Calculated properties

DFT (r2SCAN) predicts that the (110) Be2 Ga1 N5 Si2 surface (Cc, No. 9) (remark: may be polar) has a surface energy per unit area of 2.10 J m⁻².